Simulation summary

With HSE06 with spin-orbit coupling, we obtain for K5Hg3Sn2Bi [Cmc21] a difference between the direct and fundamental band gaps (HSE06+SOC) of 0.11 eV, an Eg(HSE06) − Eg(HSE06+SOC) of -0.30 eV and an Eg (HSE06, no SOC) of 0.00 eV.